Calculated properties

HfTi on amorphous HfSiO4 by r²SCAN (remark: a learned potential made the glass; this method failed a lab check: effective work function on HfO₂) => effective metal work function 4.040 eV
ZrO2 with a Fe3Cr overlayer by r²SCAN (remark: a learned potential made the glass; this method failed a lab check: effective work function on HfO₂) => effective metal work function 4.158 eV
PtSr on amorphous ZrO2 by r²SCAN (remark: a learned potential made the glass; this method failed a lab check: effective work function on HfO₂) => effective metal work function 3.58 eV
ZrO2 with a crystalline TiC overlayer, with 4.5 O/nm² at the interface by r²SCAN (remark: a learned potential made the glass; this method failed its lab check) => effective metal work function 3.627 eV